When a neutral C vacancy in a sheet of C<sub>4</sub>CuN<sub>4</sub>Ni (20-atom cell) is calculated with PBEsol, the thickness between the outermost atoms is 0.000 angstrom, the average outward relaxation of the first-neighbor shell around the defect is -0.769 angstrom and the largest displacement of a host atom is 0.928 angstrom.